r2SCAN+rVV10 run on Sc₄FeI₄ (Ibam, #72) finished: volume of the unit cell = 1140 Å³, number of atoms in the cell = 36